Calculated properties

monoclinic LiIn2GaI4 [P2/m] / PET-OMat-S (machine-learned potential) / VRH shear modulus G 6.93 GPa / Hill-averaged Young's modulus 18.04 GPa / Poisson's ratio (Voigt–Reuss–Hill average) 0.301 / longitudinal wave speed c_L in a polycrystal 2.332 km s⁻¹ / speed of sound (shear waves, polycrystal) 1.243 km s⁻¹ / Debye temperature derived from elastic moduli 123.3 K
rhombohedral Sr2TeI2 [R-3m] / SevenNet-0+D3(BJ) (machine-learned potential) / VRH shear modulus G 8.51 GPa / Hill-averaged Young's modulus 22.09 GPa / C11 37.50 GPa / C12 13.28 GPa / C13 11.53 GPa / C33 22.21 GPa
tetragonal Rb2Ca2SbBi [P4mm] / SevenNet-0 (machine-learned potential) (remark: doubtful: it relaxed to a cell whose proportions differ from the given one's by over 8%) / VRH shear modulus G 7.67 GPa / Hill-averaged Young's modulus 19.96 GPa / C11 26.99 GPa / C12 15.75 GPa / C13 11.04 GPa / C33 22.98 GPa
tetragonal Mn2Fe5Pd [P4mm] / MACE-MPA-0 (machine-learned potential) / VRH shear modulus G 54.43 GPa / Hill-averaged Young's modulus 141.9 GPa / C11 167.9 GPa / C12 82.84 GPa / C13 112.5 GPa / C33 135.6 GPa